With r2SCAN+rVV10, we obtain for Zn2Be8Se7S3 (P1, triclinic) a density of 4.12 g/cm3, an energy above the lowest-energy combination of other phases of 33 meV/atom and an E_coh per atom of 4.11 eV per atom. With a learned potential, we obtain for Si0.85Y0.15O1.26N0.44 glass a density of 2.924 g/cm3, a total atomic number density of 74.888 atoms/nm³ and an average cation coordination number of 4.324. Calculations on BaGa2SiS6 (P1, triclinic) with r2SCAN yield a density of 3.55 g/cm3, an energy above the lowest-energy combination of other phases of -13 meV/atom and an E_coh per atom of 4.24 eV per atom. As measured, BaGa2SiS6 (trigonal, R3) has a density of 3.622 g/cm³ (calculated from lattice parameters, X-ray). Calculations on Si17As11Te72 glass (at.%) with a learned potential yield a density of 4.903 g/cm3, a total atomic number density of 28.150 atoms/nm³ and an average coordination of 2.554. Calculations on cubic perovskite lanthanum aluminate with r2SCAN+rVV10 yield a density of 6.59 g/cm3, an energy above the lowest-energy combination of other phases of -100 meV/atom and an E_coh per atom of 6.99 eV per atom. Experimentally, LaAlO3 (pseudocubic perovskite, R-3c) has a density of 6.51 g/cm³ (single crystal, 298 K). With r2SCAN, we obtain for Rb2Au3In (Pmma, orthorhombic) a density of 8.38 g/cm3, an energy above the lowest-energy combination of other phases of -42 meV/atom, an E_coh per atom of 2.74 eV per atom and a total DOS at the Fermi energy of 0.10 per eV per atom. Calculations on Zn5Se4S (R3m, rhombohedral) with r2SCAN yield a density of 5.07 g/cm3, an energy above the lowest-energy combination of other phases of 8 meV/atom and an E_coh per atom of 2.90 eV per atom. With r2SCAN, we obtain for In6Al2Sb5PAs2 (Imm2, orthorhombic) a density of 5.178 g/cm3, an average nearest-neighbor distance ⟨dNN⟩ of 2.626 Å, a lattice parameter a of 8.836 Å, a b lattice parameter of 8.873 Å, a unit-cell parameter c of 12.54 Å and an average distance from P to its 4 nearest neighbors of 2.575 Å. With r2SCAN, we obtain for Ni13Zn3 (Amm2, orthorhombic) a density of 9.13 g/cm3, an energy above the lowest-energy combination of other phases of 29 meV/atom, an E_coh per atom of 4.12 eV per atom and a total DOS at the Fermi energy of 1.02 per eV per atom. Calculations on ZnAlSbS (R3m) with r2SCAN yield a density of 4.139 g/cm3, an average nearest-neighbor distance ⟨dNN⟩ of 2.422 Å, a lattice parameter a of 4.151 Å, a unit-cell parameter c of 19.86 Å and a mean bond length between the Sb site and its 4 nearest neighbours of 2.592 Å. With r2SCAN, we obtain for PbCdGeS4 (I-4, tetragonal) a density of 5.07 g/cm3, an energy above the lowest-energy combination of other phases of 43 meV/atom and an E_coh per atom of 3.37 eV per atom. Calculations on CuPt2ScO6 (P-1, triclinic) with r2SCAN yield a density of 8.83 g/cm3, an energy above the lowest-energy combination of other phases of 63 meV/atom and an E_coh per atom of 5.06 eV per atom. Calculations on SiO2–Al2O3 glass (78 mol% SiO2, 22 mol% Al2O3) with r2SCAN+rVV10 (remark: a learned potential made the glass) yield a density of 2.39 g/cm3. With r2SCAN, we obtain for InGa2Ge3 (Cm, monoclinic) a density of 5.87 g/cm3, an energy above the lowest-energy combination of other phases of 47 meV/atom, an E_coh per atom of 3.24 eV per atom and a total DOS at the Fermi energy of 0.21 per eV per atom. Calculations on HgAs2 (P63/mmc) with PBEsol yield a density of 8.377 g/cm3, an average nearest-neighbor distance ⟨dNN⟩ of 2.724 Å, a lattice parameter a of 3.648 Å, a unit-cell parameter c of 12.06 Å and an average distance from As to its 3 nearest neighbors of 2.518 Å. Calculations on LiZn3TaN4 (C2/m) with r2SCAN yield a density of 7.00 g/cm3 and an E_coh per atom of 4.19 eV per atom. With r2SCAN, we obtain for BaTiO3 (R-3) a density of 5.383 g/cm3, an average nearest-neighbor distance ⟨dNN⟩ of 2.048 Å, a lattice parameter a of 5.435 Å, a unit-cell parameter c of 16.87 Å and an average distance from Ba to its 6 nearest neighbors of 2.707 Å. In experiments on BaTiO3 (phase not stated), the density is 5.9 g/cm³ (described as isotropic). With r2SCAN, we obtain for Li2BC (R3m, rhombohedral) a density of 1.52 g/cm3, an energy above the lowest-energy combination of other phases of 15 meV/atom, an E_coh per atom of 4.55 eV per atom and a total DOS at the Fermi energy of 0.14 per eV per atom. Calculations on Ta3MoTc3 (Cmmm, orthorhombic) with r2SCAN yield a density of 13.91 g/cm3, an energy above the lowest-energy combination of other phases of 27 meV/atom, an E_coh per atom of 7.37 eV per atom and a total DOS at the Fermi energy of 0.26 per eV per atom. Calculations on AsPO4 (P21/m, monoclinic) with r2SCAN+rVV10 yield a density of 3.74 g/cm3. With HSE06, we obtain for LaSc3As4Se4 (Pm) a density of 5.844 g/cm3, an average nearest-neighbor distance ⟨dNN⟩ of 2.715 Å, a lattice parameter a of 7.072 Å, a b lattice parameter of 3.776 Å, a unit-cell parameter c of 9.464 Å and a lattice parameter β (conventional cell) of 90.47 °. With r2SCAN+rVV10, we obtain for beta′-As2Te3 (P21/m) a density of 6.18 g/cm3, an energy above the lowest-energy combination of other phases of 16 meV/atom and an E_coh per atom of 2.72 eV per atom. As measured, As2Te3 (C2/m) has a density of 6 g/cm³ (300 K) and a cohesive energy of 2.64 eV per atom (heats of formation). With r2SCAN, we obtain for Ba4Zn5Ge29 (F-43m, cubic) a density of 5.25 g/cm3, an energy above the lowest-energy combination of other phases of 73 meV/atom, an E_coh per atom of 3.51 eV per atom and a total DOS at the Fermi energy of 0.32 per eV per atom. Calculations on La2Pt4Ge3Si (P-4m2, tetragonal) with r2SCAN yield a density of 11.3 g/cm3. With r2SCAN, we obtain for YVFe2 (P4/mmm, tetragonal) a density of 6.37 g/cm3. With r2SCAN+rVV10, we obtain for Sn2(BF4)F3 (Pnma, orthorhombic) a density of 4.15 g/cm3, an energy above the lowest-energy combination of other phases of -7 meV/atom and an E_coh per atom of 4.68 eV per atom. Calculations on VMo2SiN2 (P4mm, tetragonal) with r2SCAN yield a density of 7.325 g/cm3, an average nearest-neighbor distance ⟨dNN⟩ of 2.167 Å, a lattice parameter a of 2.881 Å, a unit-cell parameter c of 8.165 Å and a mean radius of the first coordination shell around the vanadium site of 2.033 Å. With r2SCAN, we obtain for ZrMo2O5 (P-1, triclinic) a density of 6.34 g/cm3, an energy above the lowest-energy combination of other phases of 87 meV/atom, an E_coh per atom of 6.40 eV per atom and a total DOS at the Fermi energy of 0.14 per eV per atom. Calculations on Cr2MnGe (Fm-3m) (no spin) with r2SCAN yield a density of 8.24 g/cm3, an E_coh per atom of 3.10 eV per atom and a total DOS at the Fermi energy of 1.751 per eV per atom. With r2SCAN+rVV10, we obtain for K5GdO4 (Pmmn, orthorhombic) a density of 3.15 g/cm3, an energy above the lowest-energy combination of other phases of 37 meV/atom and an E_coh per atom of 3.91 eV per atom. With r2SCAN+rVV10, we obtain for Zn4GeTe5 (Imm2, orthorhombic) a density of 5.42 g/cm3, an energy above the lowest-energy combination of other phases of 100 meV/atom and an E_coh per atom of 2.67 eV per atom. Calculations on Co2TiSi (P4/mmm) with r2SCAN yield a density of 6.78 g/cm3, an energy above the lowest-energy combination of other phases of 243 meV/atom, an E_coh per atom of 5.14 eV per atom and a total DOS at the Fermi energy of 0.39 per eV per atom.